Calculated properties

compound  space group  case  method  remark  result  observed
hexagonal YIrAl  P6̄2m  -  r2SCAN  -  mean atomic volume 19.1 Å3/atom  -
cubic TlMnF₃  Pm3̄m  [001] axis strained uniaxially by -1%  PBEsol+DMFT  -  largest long-lived d-shell local moment in the paramagnetic state 4.902 μ_B; maximum instantaneous local moment of a d shell 4.912 μ_B  -
orthorhombic Ag₂HgSiSe₄  Pmn2₁  -  HSE06  -  net spin moment 0.00 μB/atom  -
(100)-oriented cubic MgHg₃Se₄ surface  P4̄3m  -  HSE06, as a correction to r2SCAN+rVV10  -  surface HSE06 ionization potential 5.90 eV; surface hybrid-functional (HSE06) electron affinity at the most stable facet 5.14 eV  -
tetragonal WIr₃Ga₂  P4/mmm  -  r2SCAN  -  bulk elastic modulus 274 GPa  -
cubic Rb₆MnCl₈  Fm3̄m  -  r2SCAN+U+rVV10  -  μ_0M 0.11 T  -
(112̄0)-oriented rhombohedral PtSnSe surface  R3  -  r2SCAN+rVV10  may be polar  surface energy σ 1.41 J/m^2  -
monoclinic LaCuSe₂  P2₁/c  -  HSE06  -  computed direct band gap 0.69 eV; computed E_g (with SOC) 0.65 eV; computed SOC-corrected minimum direct gap 0.69 eV  -
Pm-3m ScRh3(100) on Fm-3m NdN(100)  -  -  r2SCAN+rVV10 with HSE06 band edges  this method failed a lab check: a barrier's change between two metals on one substrate; 4f levels left out  φ_Bn -0.14 eV; φ_Bp 0.63 eV  -
trigonal BiPtGaO₆  P3̄1c  -  r2SCAN  -  computed VBM–CBM gap 0.00 eV  -
tetragonal LaNbMnGe₂  I4̄m2  -  r2SCAN  -  free-carrier plasma frequency 2.13 eV; root-mean-square Fermi velocity 2.62 ×10⁵ m/s; electrical resistivity times electron MFP 31.1 ×10⁻¹⁶ Ω m²; minimum plasma frequency 2.02 eV; ω_p,max 2.18 eV; ρλ product along the best axis 31.0 ×10⁻¹⁶ Ω m²  -
a-SiGeOx (Si:Ge = 79:21)  -  -  r2SCAN+rVV10  a learned potential made the glass  ρ 2.509 g/cm^3; Young's modulus 59.198 GPa; average coordination number of the cations 4.012; avg. bond length 1.647 Å; formation energy per atom -2.700 eV per atom  -
orthorhombic GeO₂  Pnma  -  HSE06  -  computed VBM–CBM gap 5.00 eV  GeO2 (amorphous): optical gap = 5.63 eV
monoclinic La₂ZnPdO₆  P2₁/c  substitutional zirconium on the lanthanum site, chemical potential limit: equilibrium with host decomposition phases  r2SCAN with HSE06 band edges  further charges may be stable  ΔE_f(q = +1) with the Fermi energy at the VBM 0.24 eV  -
Ba3ScIrO6  R-3c  -  r2SCAN  -  electron band mass 1.60 m_e  -
cubic HgTe  F4̄3m  -  r2SCAN+rVV10  -  average vibrational frequency of the mercury atoms 58 cm^-1; average vibrational frequency of the tellurium atoms 109 cm^-1  -